CsPbBr2Cl (space group Cmcm) by r2SCAN+rVV10 → c-axis hole effective mass 0.61 m₀, hole effective mass along the a axis 1.2 m₀, b-axis hole effective mass 1.3 m₀